{"compound": "K4NaCuO2S", "space_group": "P4/mmm, no. 123", "method": "r²SCAN+rVV10 shifted to the HSE06 gap", "refractive index for 589 nm light polarised normal to the c axis": 1.78, "refractive index for 589 nm light polarised parallel to the c-axis": 1.81}